First-principles data

* Er on 6H-SiC(0001): r²SCAN with HSE06 band edges (remark: this method failed its lab check; 4f levels left out) electron barrier 1.03 eV, hole barrier 1.88 eV; vs experimental value: Er on SiC (6H): Schottky barrier for electrons 1.2 eV (single crystal, (0001) face, 298 K, n-type, Si-face, XPS)
* substitutional Si on the Ga site at the Pt(110)/β-Ga2O3(100) interface, incorporated dose: 1.89x10^14 at/cm2: HSE06 (remark: a lone dopant may differ; an idealized interface; the same calculation in r2SCAN failed its lab check on Si and Ge) electron barrier 0.50 eV, hole barrier 3.69 eV
* YTaO4(010) covered by Pt(001): r²SCAN+rVV10 with HSE06 band edges electron barrier 1.80 eV
* h-BN monolayer in contact with Mo(110): r²SCAN+rVV10 with HSE06 band edges electron barrier 2.072 eV, hole barrier 3.549 eV